When tetragonal Nb₅Ge₃ is calculated with r²SCAN, the mass that the first step takes up as H2 is 0.15 %.